Calculated properties

## thallium gallium telluride in I4/mcm, #140
a photodiode's simulation (drift-diffusion, with HSE06's gap and AMSET on r2SCAN's bands) results
photodiode bandwidth: 3.35 GHz
bandwidth-efficiency product: 3.35 GHz
saturation current density: 465.5 A/cm²

## Cs8Ga27Sb19 in R3, wavelength: 670, thickness: 2000, diameter: 20, bias: 3, gap: HSE06, bands: semilocal
a photodiode's simulation (drift-diffusion, with HSE06's gap and AMSET on r2SCAN's bands) results
photodiode bandwidth: 2.28 GHz
quantum efficiency at 670 nm: 100 %
bandwidth-efficiency product: 2.28 GHz
saturation current density: 160.6 A/cm²